Calculated properties

When Sr$_{2}$C$_{3}$ (space group Fdd2, #43) is calculated with r²SCAN+SOC (remark: The undoped crystal's own electrons and holes change the coefficient by 10 μV/K or more up to 10¹⁸ per cm³ at 900 K, and the second set's often at heavier doping and lower temperature too. Those values hang on the gap, and on giving electrons and holes the same relaxation time. r2SCAN usually makes a gap too narrow. HSE06 gives these bands a gap of 1.70 eV), the undoped Seebeck coefficient at 900 K is -92 uV/K.

We ran r²SCAN+SOC on WMoSe$_{4}$ (space group P$\bar{3}$m1, #164) (remark: The undoped crystal's own electrons and holes change the coefficient by 10 μV/K or more up to 10¹⁸ per cm³ at 900 K, and the second set's often at heavier doping and lower temperature too. Those values hang on the gap, and on giving electrons and holes the same relaxation time. r2SCAN usually makes a gap too narrow. HSE06 gives these bands a gap of 1.31 eV) and found that its undoped Seebeck coefficient at 600 K is -77 uV/K.

When Rb$_{2}$P$_{3}$ (space group Fmmm, #69) is calculated with r²SCAN+SOC (remark: The undoped crystal's own electrons and holes change the coefficient by 10 μV/K or more up to 10¹⁸ per cm³ at 900 K, and the second set's often at heavier doping and lower temperature too. Those values hang on the gap, and on giving electrons and holes the same relaxation time. r2SCAN usually makes a gap too narrow. HSE06 gives these bands a gap of 1.35 eV), the undoped Seebeck coefficient at 600 K is -150 uV/K and the undoped Seebeck coefficient at 900 K is -78 uV/K.

We ran r²SCAN+SOC on HgCdOSe (space group Pca2$_{1}$, #29) (remark: The undoped crystal's own electrons and holes change the coefficient by 10 μV/K or more up to 10²⁰ per cm³ at 300 K, up to 10²¹ at 600 K and up to 10²¹ at 900 K, and the second set's often at heavier doping and lower temperature too. Those values, of which some even have their sign reversed, hang on the overlap, and on giving electrons and holes the same relaxation time. r2SCAN can close a real gap. HSE06 gives these bands a gap of 0.16 eV) and found that its undoped Seebeck coefficient at 300 K is -37 uV/K, its undoped Seebeck coefficient at 600 K is -49 uV/K and its undoped Seebeck coefficient at 900 K is -58 uV/K.

When Bi$_{2}$S$_{3}$ (bismuth sulphide) (space group C2/m, #12) is calculated with r²SCAN+SOC (remark: The undoped crystal's own electrons and holes change the coefficient by 10 μV/K or more up to 10¹⁹ per cm³ at 600 K and up to 10²⁰ at 900 K, and the second set's often at heavier doping and lower temperature too. Those values, of which some even have their sign reversed, hang on the gap, and on giving electrons and holes the same relaxation time. r2SCAN usually makes a gap too narrow. HSE06 gives these bands a gap of 0.62 eV), the undoped Seebeck coefficient at 300 K is -349 uV/K, the undoped Seebeck coefficient at 600 K is -200 uV/K and the undoped Seebeck coefficient at 900 K is -151 uV/K.

We ran r²SCAN+SOC on Mg$_{6}$Ge$_{2}$Si (space group Immm, #71) (remark: The undoped crystal's own electrons and holes change the coefficient by 10 μV/K or more up to 10¹⁹ per cm³ at 600 K and up to 10²⁰ at 900 K, and the second set's often at heavier doping and lower temperature too. Those values, of which some even have their sign reversed, hang on the gap, and on giving electrons and holes the same relaxation time. r2SCAN usually makes a gap too narrow. HSE06 gives these bands a gap of 0.47 eV) and found that its undoped thermopower at 300 K with ∇T along a is -157 uV/K, its undoped thermopower at 600 K with ∇T along a is -63 uV/K, its undoped thermopower at 900 K with ∇T along a is -39 uV/K, its undoped thermopower at 300 K with ∇T along b is -175 uV/K, its undoped thermopower at 600 K with ∇T along b is -68 uV/K and its undoped thermopower at 900 K with ∇T along b is -42 uV/K.

When NdRuAsO (space group P4/nmm, #129) is calculated with r²SCAN+SOC (remark: The undoped crystal's own electrons and holes change the coefficient by 10 μV/K or more up to 10²¹ per cm³ at 300 K, up to 10²¹ at 600 K and up to 10²¹ at 900 K, and the second set's often at heavier doping and lower temperature too. Those values hang on the overlap, and on giving electrons and holes the same relaxation time. r2SCAN can close a real gap. In the DFT code and without spin-orbit coupling, HSE06 gives these bands no gap), the undoped Seebeck coefficient at 300 K is 3 uV/K, the undoped Seebeck coefficient at 600 K is 4 uV/K and the undoped Seebeck coefficient at 900 K is 5 uV/K.

We ran HSE06+SOC on anti-Ruddlesden-Popper Sr$_{4}$Sb$_{2}$O (space group I4/mmm, #139) and found that its undoped thermopower at 900 K with ∇T along a is -258 uV/K and its Seebeck coefficient along c at zero doping and T = 900 K is -104 uV/K.